Calculated properties

| formula | symmetry | functional | formation energy [eV per atom] |
|---|---|---|---|
| BiYLi2Te4 | #10 | r²SCAN+D3(BJ)+SOC | -1.0 |
| Lu5Sn3 | P63/mcm | BEEF-vdW | -0.6 |